Simulation summary

hexagonal RbGe₃NbO₉ (space group P-6c2) | DFT-r2SCAN | highest linear electro-optical (Pockels) coefficient: 0.89 pm/V | maximum n³r: 4.67 pm/V | max. EO figure of merit n³r/εr (εr parallel to the field): 0.55 pm/V